Fe5Pt2Rh (P3m1) / TM (remark: another spin order may be lower) / net moment 15.02 μB/formula unit
RhCo (P-6m2) / DFT (PBE) / net moment 2.55 μB/formula unit
Cr2MnO8Zr (Cm) / r2SCAN meta-GGA (remark: another spin order may be lower) / magnetic moment 7.00 μB per formula unit
Co4ScZn8 (I4/mmm) / r2SCAN meta-GGA / magnetic moment 5.75 μB/formula unit
FLi5O4V (Cm) / r2SCAN meta-GGA / magnetic moment 0.00 μB/formula unit
Cu2In2S3Se (C2) / r²SCAN+rVV10 / net magnetic moment 0.00 μB per formula unit
KLaTe2 (R-3m) / HSE06+D3 / total spin moment per formula unit 0.00 μB
MnFeSiO4 (Cmc21) / HSE06 hybrid DFT / magnetic moment 0.00 μB/formula unit